Calculated properties

compound; space group; theory; result
actinium selenide (Ac2Se3); I-42d; HSE06; "unit cell volume 2468 Å³; number of atoms in the cell 80; volume per atom 30.85 Å³"
HfV5; Cmmm; HSE06; "cell volume V 176.0 Å³; number of formula units Z 2"
CdHgSSe; P3m1; LDA; "volume of the conventional unit cell 102.5 Å³; number of formula units Z 1; volume per atom 25.63 Å³"
Rb3Al2GaBi3H3; R3; PBEsol; "unit cell volume (hexagonal axes) 984.1 Å³; number of formula units Z 3"
VB3; P6/mmm; r2SCAN; "conventional cell volume 67.68 Å³; number of atoms in the cell 8; volume per atom 8.460 Å³"
zirconium vanadium tin selenide (ZrV2SnSe8); C2; rVV10; volume of the unit cell (24 atoms) 576.0 Å³
monoclinic tungsten(VI) oxide; P2_1/c; LAK; "volume of the unit cell (Z = 8) 432.3 Å³; volume per atom 13.51 Å³"
copper nickel telluride (Cu3NiTe4); P-43m; MACE-MPA-0 (machine-learned potential); "unit-cell volume 204.2 Å³; number of formula units Z 1"
NaCl-type mercuric sulfide; -; PBEsol; "conventional cell volume 163.2 Å³; number of formula units Z 4"
Sr4Ca4Mg3Ag intermetallic; P1; r2SCAN; "conventional cell volume 478.7 Å³; number of atoms in the cell 12"
ordered AlAs0.5Sb0.5; P-4m2; PBE; unit cell volume (4 atoms) 108.6 Å³
Ag2CdSiTe4; I-4; r2SCAN+rVV10; "cell volume V 497.3 Å³; number of atoms in the cell 16"